Formula & Symmetry & Method & Result \\
\hline
monoclinic Co$_3$F$_8$Tl$_2$ & #12 & r²SCAN+U+rVV10 & ionisation energy of the monolayer 5.57 eV; monolayer electron affinity χ 1.62 eV; net magnetic moment of the monolayer 9 μB per formula unit; layer thickness between outermost atomic planes 5.16 angstrom; lattice strain on going from bulk to free-standing monolayer -0.8 %; center-to-center distance between adjacent layers in the bulk 6.21 angstrom \\
monoclinic PdS$_4$Sn & #10 & r²SCAN+rVV10 & ionisation energy of the monolayer 6.57 eV; monolayer electron affinity χ 5.56 eV; layer thickness between outermost atomic planes 2.82 angstrom; center-to-center distance between adjacent layers in the bulk 5.53 angstrom; minimum interlayer atom–atom distance 3.42 angstrom \\